Calculated properties

- Mg₂ZnS₃ (Cmc2₁, No. 36), temperature: 300: Boltzmann equation in r²SCAN+rVV10 isotropically averaged lattice contribution to the thermal conductivity at 300 K (vdW-corrected r2SCAN) 14.05 W/m·K, lowest principal lattice thermal conductivity at 300 K from the phonon Boltzmann equation with r2SCAN force constants 12.91 W/m·K, ratio of κL in the most conductive direction to that in the least conductive at 300 K (Boltzmann transport, r²SCAN) 1.20, mean relative phonon linewidth at 300 K (BTE, r2SCAN) 0.92 %, ratio of coherence conductivity κc to total lattice thermal conductivity κL at 300 K (BTE with the r2SCAN functional) 1.21 %